Task: estimate the HSE06+D3 result for orthorhombic SiSe2 (space group Ibam) (remark: doubtful: it relaxed to a cell whose proportions differ from the given one's by over 8%).
Answer: cell volume V (Z = 4) 359.6 Å³ and volume per atom 29.97 Å³

Task: estimate the PBEsol result for ordered Sn$_{0.25}$Ge$_{0.25}$Si$_{3.5}$C (space group No. 6).
Answer: cell volume V 334.4 Å³ and number of atoms in the cell 20

Task: estimate the r2SCAN result for Fe7PdN (space group I-4m2).
Answer: cell volume V 211.7 Å³ and number of formula units Z 2

Q: What does PBE+D3(BJ) give for HfTaSe$_{4}$ (space group No. 12)?
A: The cell volume V (12 atoms) is 269.0 Å³.

Q: What does MACE-MPA-0 (machine-learned potential) give for T1-phase sodium metaniobate?
A: The cell volume V (Z = 8) is 494.7 Å³.

Task: estimate the RPBE result for MgSiO$_{3}$ (magnesium metasilicate) (space group No. 12).
Answer: cell volume V (20 atoms) 213.8 Å³ and volume per atom 10.69 Å³

Task: estimate the PBEsol result for CsSrMnCrN4 (space group Pbcm).
Answer: cell volume V 517.4 Å³ and number of atoms in the cell 32

Q: What does r2SCAN give for ScCuZnGa (space group No. 216)?
A: The cell volume V (Z = 4) is 244.0 Å³.

Q: What does r2SCAN give for Hf$_{2}$Nb$_{2}$VN$_{5}$ (space group No. 156)?
A: The cell volume V is 108.0 Å³, the number of formula units Z is 1 and the volume per atom is 10.80 Å³.

Task: estimate the PBEsol result for NbAl (space group No. 194).
Answer: cell volume V (4 atoms) 67.84 Å³

Q: What does r2SCAN give for kagome-staircase cobalt(II) orthovanadate?
A: The cell volume V (52 atoms) is 563.7 Å³ and the volume per atom is 10.84 Å³.

Q: What does r2SCAN+D3(BJ) give for NbOBr$_{2}$ (niobium oxydibromide) (space group No. 5)?
A: The cell volume V (16 atoms) is 366.1 Å³ and the volume per atom is 22.88 Å³.

Q: What does HSE06 give for Pb$_{2}$AlNbO$_{6}$ (space group No. 87)?
A: The cell volume V is 239.9 Å³ and the number of atoms in the cell is 20.

Task: estimate the PBEsol result for Cr$_{3}$Re$_{4}$ (space group No. 139).
Answer: cell volume V 184.3 Å³, number of formula units Z 2 and volume per atom 13.16 Å³

Q: What does PBE give for Li$_{3}$Y$_{3}$Al$_{8}$ (space group No. 71)?
A: The cell volume V is 549.1 Å³ and the number of atoms in the cell is 28.

Q: What does r2SCAN give for MgPd$_{2}$Ga (space group No. 194)?
A: The cell volume V is 132.2 Å³ and the number of atoms in the cell is 8.

Task: estimate the PET-MAD-S 1.6+D3(BJ) (machine-learned potential) result for ScIn2Ga2N5 (space group Imm2).
Answer: cell volume V (20 atoms) 269.5 Å³

Task: estimate the PET-OMat-S (machine-learned potential) result for In2GaAlN4 (space group Pm).
Answer: cell volume V 107.4 Å³ and number of atoms in the cell 8

Q: What does r2SCAN give for ZrTi2Rh2In3 (space group Amm2)?
A: The cell volume V is 295.2 Å³, the number of formula units Z is 2 and the volume per atom is 18.45 Å³.

Q: What does r2SCAN give for Y$_{2}$CrO$_{5}$ (space group No. 62)?
A: The cell volume V (Z = 4) is 418.9 Å³.

Q: What does r2SCAN+SOC give for AgCuIn4 (space group P4/mmm)?
A: The cell volume V (6 atoms) is 134.0 Å³.

Q: What does r2SCAN give for Na$_{2}$Au$_{2}$Sn (space group No. 15)?
A: The cell volume V is 470.0 Å³ and the number of atoms in the cell is 20.

Task: estimate the LDA result for Zr2BTe (space group R-3m).
Answer: cell volume V (hexagonal axes, Z = 3) 222.9 Å³ and volume per atom 18.58 Å³

Q: What does r2SCAN give for NiRuAl$_{2}$ (space group No. 119)?
A: The cell volume V (8 atoms) is 102.7 Å³.

Q: What does HSE06+D3 give for AuBTe2 (space group I-42d)?
A: The cell volume V (Z = 4) is 361.8 Å³.

Q: What does HSE06 give for TaNi$_{5}$ (space group No. 65)?
A: The cell volume V (12 atoms) is 137.8 Å³.

Task: estimate the r2SCAN result for CaCd$_{4}$F$_{10}$ (space group No. 139).
Answer: cell volume V 393.3 Å³, number of atoms in the cell 30 and volume per atom 13.11 Å³

Task: estimate the SCAN result for Ni$_{2}$CuIn (space group No. 123).
Answer: cell volume V (4 atoms) 50.88 Å³

Q: What does r2SCAN give for Lu4Al2C5 (space group P2/m)?
A: The cell volume V (Z = 2) is 314.2 Å³.

Task: estimate the PBE result for LuY (space group No. 166).
Answer: cell volume V (hexagonal axes, 6 atoms) 184.0 Å³ and volume per atom 30.67 Å³

Q: What does r2SCAN+U give for NiFeBr$_{2}$Cl$_{2}$ (space group No. 74)?
A: The cell volume V (Z = 4) is 563.3 Å³.

Q: What does PET-OMAD-S (machine-learned potential) give for Zn2Hg2Se3Te (space group Pm)?
A: The cell volume V is 214.7 Å³, the number of formula units Z is 1 and the volume per atom is 26.83 Å³.